{"compound": "Hg₂KRbF₆", "space_group": "P4/mmm", "method": "PBEsol", "cell volume V [Å³]": 186.3, "number of formula units Z": 1}
{"compound": "BaZnC₂O₆", "space_group": "I4̄2d", "method": "r2SCAN", "unit-cell volume (Z = 4) [Å³]": 596.0, "volume per atom [Å³]": 14.90}
{"compound": "WMnN₂", "space_group": "P6₃/mmc", "method": "r2SCAN", "cell volume V [Å³]": 80.72, "number of formula units Z": 2}
{"compound": "YCuOS", "space_group": "R-3m", "method": "GAM", "volume of the unit cell (hexagonal axes, 24 atoms) [Å³]": 386.8}
{"compound": "ordered YSe₀.₇₅S₀.₂₅", "space_group": "R3̄m", "method": "r2SCAN", "volume of the conventional unit cell (hexagonal axes, 24 atoms) [Å³]": 558.2}
{"compound": "NbHfC₂", "space_group": "I4₁/amd", "method": "r2SCAN", "unit cell volume [Å³]": 189.0, "number of atoms in the cell": 16}
{"compound": "pyrite-type RuS₂", "method": "PBEsol", "conventional cell volume [Å³]": 173.9, "number of atoms in the cell": 12, "volume per atom [Å³]": 14.49}
{"compound": "Cr4MoW3N8", "space_group": "P-3m1", "method": "PBEsol", "remark": "doubtful", "conventional cell volume [Å³]": 143.1, "number of formula units Z": 1}
{"compound": "AuW₃", "space_group": "Pm3̄n", "method": "PBEsol", "unit cell volume [Å³]": 126.6, "number of atoms in the cell": 8}
{"compound": "La4PtPd3", "space_group": "Pmm2", "method": "PET-OMat-S (machine-learned potential)", "conventional cell volume [Å³]": 206.2, "number of formula units Z": 1, "volume per atom [Å³]": 25.77}
{"compound": "hexagonal NiSe", "space_group": "P63/mmc", "method": "LDA", "unit-cell volume (4 atoms) [Å³]": 57.24}
{"compound": "Ag2MgSiS2Se2", "space_group": "C2", "method": "PBEsol", "unit cell volume [Å³]": 363.5, "number of atoms in the cell": 16}